Within DFT-PBEsol, Cu4Si (#87) is found to have a unit cell volume of 114.5 Å³ and a number of atoms in the cell of 10.